{"formula": "SrNiCuSi", "sg": "R3m", "xc": "GGA-PBEsol", "magnetic moment per formula unit [μB]": 0.00}
{"formula": "Sc5Fe4Ga", "sg": "P4/mmm", "xc": "r²SCAN", "remark": "another spin order may be lower", "magnetic moment per formula unit [μB]": 5.96}
{"formula": "FeCoAl4O8", "sg": "F-43m", "xc": "HSE", "remark": "not the ground state", "magnetic moment per formula unit [μB]": 7.0}
{"formula": "coffinite (USiO4)", "xc": "HSE", "remark": "other calculations of this phase find no net moment", "magnetic moment per formula unit [μB]": 2.00}
{"formula": "YSiB2", "sg": "Pbam", "xc": "r²SCAN", "magnetic moment per formula unit [μB]": 0.00}
{"formula": "Mn2SiO4 olivine", "xc": "HSE", "magnetic moment per formula unit [μB]": 0.00}
{"formula": "Sc2AsSe", "sg": "P4/mmm", "xc": "r²SCAN", "magnetic moment per formula unit [μB]": 0.00}
{"formula": "MgBeI4", "sg": "I4_1/a", "xc": "r²SCAN", "magnetic moment per formula unit [μB]": 0.00}